Computed values

formula	space group	theory	result
TiFe2In	No. 123	MACE-MPA-0 (machine-learned potential)	energy of formation 0.00 eV/atom
YSc2N3	No. 71	r2SCAN	volume 12.5 Å³/atom